Q: What does r2SCAN give for YRuVO6 in P21/c?
A: The magnetic moment per formula unit is 0.00 μB.

Task: estimate the r2SCAN result for Ir2HfSi in Pnma, No. 62.
Answer: total magnetic moment per formula unit 0.00 μB

Task: estimate the r2SCAN result for HfTiGe in I4/mmm.
Answer: net magnetic moment per f.u. 0.00 μB

Q: What does r2SCAN+rVV10 give for AuSi in Cmcm, No. 63?
A: The total spin moment is 0.00 μB per formula unit.

Task: estimate the r2SCAN result for YbYGe2O7 in C2, No. 5.
Answer: net magnetic moment 1.00 μB per formula unit

Task: estimate the r2SCAN+rVV10 result for Sr4ON2 in C2/m.
Answer: magnetic moment per formula unit 0.00 μB

Task: estimate the r2SCAN result for CaU2O6 in Immm, No. 71.
Answer: total magnetic moment 0.00 μB/formula unit

Q: What does r2SCAN give for YCo2Al2B in P4/mmm?
A: The magnetic moment is 1.28 μB/formula unit.

Q: What does r2SCAN give for ScZrAl2 in P4/mmm, No. 123?
A: The net moment per formula unit is 0.00 μB.

Q: What does r2SCAN give for Rh40Be19Si21 in I4/m, No. 87?
A: The total magnetic moment is 0.00 μB per formula unit.

Q: What does r2SCAN give for LaYCo2 in Amm2, No. 38 (remark: other calculations of this phase find no net moment)?
A: The magnetic moment is 1.12 μB/formula unit.

Task: estimate the PBEsol+SOC result for Ca2CoPt3 in C2/m, No. 12.
Answer: magnetic moment per formula unit 0.00 μB

Q: What does r2SCAN give for La3Ga in Pm-3m, No. 221?
A: The total spin moment is 0.00 μB per formula unit.

Task: estimate the r2SCAN result for Cs2TlIrBr6 in P63mc, No. 186.
Answer: net magnetic moment 0.00 μB per formula unit

Q: What does r2SCAN give for L12 TaCo3 in Pm-3m?
A: The total magnetic moment is 1.82 μB/formula unit.

Q: What does PBE give for LiB6 in Cmmm, No. 65?
A: The total spin moment is 0.00 μB/formula unit.

Task: estimate the PBEsol result for Mg3Mn2FePt6 in Cmmm (remark: not the ground state; doubtful: it relaxed to a cell whose proportions differ from the given one's by over 8%).
Answer: magnetic moment 12.01 μB per formula unit

Q: What does r2SCAN+rVV10 give for TiFePtNi in Pmmm (remark: doubtful)?
A: The magnetic moment is 1.91 μB/formula unit.

Q: What does r2SCAN give for GeSiO4 in I-4, No. 82?
A: The total magnetic moment is 0.00 μB per formula unit.

Q: What does r2SCAN give for BaCu2 in P6/mmm?
A: The magnetic moment is 0.00 μB/formula unit.

Task: estimate the PBE result for BaYInTe3 in C2/m, No. 12.
Answer: magnetic moment per formula unit 0.00 μB

Q: What does r2SCAN give for MnCo2B2 in Cmmm (remark: the magnetic order is undecided)?
A: The net magnetic moment is 0.00 μB per formula unit.

Task: estimate the r2SCAN result for Ga4O5 in R-3m, No. 166.
Answer: magnetic moment per formula unit 0.00 μB

Q: What does HSE06 give for ZrMn6GaSn5 in P-6m2, No. 187 (remark: other calculations of this phase find no net moment)?
A: The total spin moment is 23.00 μB/formula unit.